{"compound": "Al₂GaCu", "space_group": "P4/mmm, tetragonal", "method": "DFT-r2SCAN", "hyperbolic window width [eV]": 0.00, "average imaginary part of the interband relative permittivity (800–2500 nm)": 49}
{"compound": "Pd₄ZrHf₂As₄", "space_group": "Pm, monoclinic", "method": "DFT-r2SCAN", "bulk resistivity times mean free path along the axis where the product is largest [×10⁻¹⁶ Ω m²]": 331}
{"compound": "Cd₂HgTe₃", "space_group": "Cmc2₁, orthorhombic", "system": "In dopant on a Cd site (InCd), in the growth regime where the defect forms most readily", "method": "r²SCAN+rVV10 with HSE06 band edges", "defect formation energy with EF halfway between the VBM and CBM [eV]": 0.01}
{"compound": "Pt₃MgO₆", "space_group": "Cmmm, orthorhombic", "system": "at a temperature of 300 K", "method": "DFT-r2SCAN", "phonon frequency below which 50% of the heat is carried [1/cm]": 76, "phonon frequency below which 90% of the heat is carried [1/cm]": 177}
{"compound": "Al₂Co₆Y₃", "space_group": "Im3̄m, cubic", "method": "DFT-r2SCAN", "Vzz(Y) [×10²¹ V/m²]": 6.15, "Y quadrupolar asymmetry parameter ηQ": 0.00, "Vzz(Co) [×10²¹ V/m²]": -1.71, "Co quadrupolar asymmetry parameter ηQ": 0.21, "size of the Co NMR quadrupolar coupling CQ [MHz]": 17.4, "highest NQR transition frequency for Co [MHz]": 3.71}
{"compound": "ScCu₃S₃", "space_group": "R3̄, rhombohedral", "method": "DFT-r2SCAN", "elastic stiffness C11 [GPa]": 151, "elastic stiffness C12 [GPa]": 64.1, "elastic stiffness C13 [GPa]": 53.5, "elastic stiffness C33 [GPa]": 159, "elastic stiffness C44 [GPa]": 39.7, "elastic stiffness C14 [GPa]": 1.3}
{"compound": "NiO₂ (nickel dioxide)", "space_group": "P6₃mc, hexagonal", "system": "ultrathin sheet, N = 4 layers", "method": "r²SCAN+D3(BJ)", "cleavage energy [J/m²]": 0.38}
{"compound": "V₂TaN", "space_group": "C2/m, monoclinic", "method": "DFT-r2SCAN", "elastic stiffness C11 [GPa]": 427, "elastic stiffness C12 [GPa]": 167, "elastic stiffness C13 [GPa]": 163, "elastic stiffness C22 [GPa]": 475, "elastic stiffness C23 [GPa]": 122, "elastic stiffness C33 [GPa]": 456}
{"compound": "Bi₁₂Rh₄La", "space_group": "Im3̄, cubic", "method": "r²SCAN+rVV10", "heat of formation [eV atom⁻¹]": -0.29}
{"compound": "Ga2TeSe", "space_group": "P-6m2", "system": "+1.2% uniaxial strain along [11-20]", "method": "HSE06+D3", "lowest ω_opt(Γ) (< 0 if imaginary) [1/cm]": 14.02}
{"compound": "Sn₃CoSc", "space_group": "Cmmm, orthorhombic", "method": "DFT-r2SCAN", "average imaginary part of the interband relative permittivity (800–2500 nm)": 16}
{"compound": "tetragonal thallium indium ditelluride", "space_group": "I4/mcm, tetragonal", "method": "DFT-HSE06", "calculated VBM–CBM gap [eV]": 1.14, "measured": "band gap = 0.86 eV (indirect)"}
{"compound": "Cd2SnSiAs4", "space_group": "I-4", "system": "temperature: 300, grain: 50", "method": "Boltzmann equation in PET-MAD, on a structure that the potential relaxed and DFT didn't", "mean LTC in 50 nm grains at 300 K from Boltzmann transport calculations using a machine-learned force field [W/m-K]": 2.13}
{"compound": "melt-quenched amorphous aluminum lanthanum barium oxynitride (La/(Al+La+Ba) = 0.15, Ba/(Al+La+Ba) = 0.14, N/(N+O) = 0.32)", "method": "r²SCAN+rVV10", "remark": "a learned potential made the glass", "density [g cm⁻³]": 4.16}
{"compound": "SnZnCa", "space_group": "P6₃mc, hexagonal", "system": "under 0.5 GPa pressure", "method": "DFT-r2SCAN", "lowest ω_opt(Γ) (< 0 if imaginary) [1/cm]": 91.27}
{"compound": "Zn₂BeGeP₂Se₂", "space_group": "P4̄m2, tetragonal", "method": "r²SCAN, at 300 K with vibrations", "vibrationally corrected r²SCAN volume at 300 K [A^3/atom]": 20.07}
{"compound": "Sc₂S₃ (scandium sesquisulfide)", "space_group": "R3̄c, rhombohedral", "system": "biaxially strained by -0.8% in the (112̄0) plane", "method": "WC", "calculated Eg^dir [eV]": 1.623, "measured": "unstrained Sc2S3 (Fddd): band gap = 2.8 eV"}
{"compound": "hcp Er(101̄1) grown on tetragonal CdSiAs₂(110)", "method": "r²SCAN+rVV10", "remark": "this method failed a lab check: work of separation", "work of interfacial separation [J/m²]": 2.90}
{"compound": "P-43m Cu3TaS4(110) on F-43m BP(110)", "method": "r²SCAN+rVV10", "shortest interatomic distance across the interface [Å]": 1.96}
{"compound": "NiRu₂W", "space_group": "P4/mmm, tetragonal", "system": "neutral vacancy on the Ni sublattice (VNi), 32-site supercell", "method": "EV93", "mean density of states in a window of roughly ±0.4 eV centred on EF [states/eV per atom]": 0.784}
{"compound": "USc₃K₃Te₈", "space_group": "R3̄m, rhombohedral", "method": "r²SCAN+rVV10", "energy above the hull (EAH) [meV atom⁻¹]": 22, "atomization energy per atom [eV atom⁻¹]": 4.14, "density [g cm⁻³]": 4.88, "E_form (SOC) [eV atom⁻¹]": -1.370}
{"compound": "Sb₄O₅Cl₂", "space_group": "P2₁/c, monoclinic", "method": "r²SCAN+rVV10", "elastic stiffness C46 [GPa]": -1.0}
{"compound": "Sc2OSe2", "space_group": "C2/m", "method": "DFT-r2SCAN", "density of states effective mass for electrons [mₑ]": 1.7, "Nc at 300 K [cm^-3]": 5.4e+19, "energy difference between the first and second conduction bands [eV]": 0.78, "hole effective mass [mₑ]": 0.74, "mh* (DOS) [mₑ]": 0.77, "valence band effective density of states Nv at 300 K [cm^-3]": 1.7e+19}
{"compound": "TaIn₃Te₄", "space_group": "Pnma, orthorhombic", "method": "DFT-HSE06", "calculated min. direct gap [eV]": 1.41}
{"compound": "Al₉Cu₄Sc₁₁(010) slab", "space_group": "Cmmm, orthorhombic", "method": "DFT-r2SCAN", "γ_surf [J/m²]": 1.66}
{"compound": "UNaCs₂OF₅", "space_group": "I4mm, tetragonal", "method": "r²SCAN+U", "local magnetic moment on U [Bohr magnetons]": 1.51, "local magnetic moment on O [Bohr magnetons]": -0.07}
{"compound": "Ga₂Au₂Ca", "space_group": "I4/mmm, tetragonal", "method": "DFT-r2SCAN", "interband part of Im ε(ω) at a photon energy of 3 eV": 5.4, "interband part of Im ε(ω) at a photon energy of 5 eV": 7.6}
{"compound": "AuAg₅La₆", "space_group": "Cmmm, orthorhombic", "method": "DFT-r2SCAN", "Re(ε) at 633 nm": -2.7, "ε″(633 nm)": 13}
{"compound": "CuRh₄Hf₃", "space_group": "Pmmm, orthorhombic", "method": "DFT-r2SCAN", "shear modulus [GPa]": 75.4, "elastic modulus (E) [GPa]": 201, "transverse contraction ratio": 0.33, "density [g cm⁻³]": 13.1, "bulk modulus under hydrostatic loading [GPa]": 199, "Ranganathan–Ostoja-Starzewski anisotropy index": 0.25}
{"compound": "Zr3CuPd2Al3", "space_group": "P-62m", "method": "DFT-r2SCAN", "volume per atom [A^3/atom]": 17.3}
{"compound": "Cd₃Sr₄Li₂P₆", "space_group": "Cmcm, orthorhombic", "method": "DFT-r2SCAN", "density of states effective mass for electrons [mₑ]": 1.2, "Nc at 300 K [cm^-3]": 3.4e+19, "energy difference between the first and second conduction bands [eV]": 0.00, "hole effective mass [mₑ]": 0.55, "mh* (DOS) [mₑ]": 0.94, "valence band effective density of states Nv at 300 K [cm^-3]": 2.3e+19}
{"compound": "CaSrBaLi₄Si₂N₆", "space_group": "C2, monoclinic", "method": "DFT-r2SCAN", "magnetic moment [μB/atom]": 0.00}